## Ag$_2$PdO$_3$ in R32, temperature: 900, bands: hse06, carriers: electrons, doping: 19
phonons at Γ and the response to a field (r²SCAN) results
static permittivity, as AMSET was given it: 15.9
polar phonon's effective energy: 29 meV